Q: What does r2SCAN meta-GGA give for Ag4GaAl in P-1?
A: The worst-axis ρ0λ is 14.7 ×10⁻¹⁶ Ω m².

Q: What does r2SCAN meta-GGA give for Pd₁₅CuZn₄ in P4/mmm?
A: The worst-axis ρ0λ is 8.36 ×10⁻¹⁶ Ω m².

Q: What does vdW-DF-cx give for C4H12AuN2O6 in C2/c (remark: doubtful: it includes the strain energy of another functional's geometry)?
A: The formation energy is -0.6 eV atom⁻¹.

Q: What does PET-OMat-S (machine-learned potential) give for AlB₄N₄P in R3m (shear strain of +1.2% between the [11-20] and [1-100] directions)?
A: The E_strain is 0.487 meV per atom and the tangential stress is 1.732 GPa.